Calculated properties

La11Cr4ThN20 (C2) / r²SCAN, for its lowest face / surface energy: 1.17 J/m² / work function: 1.42 eV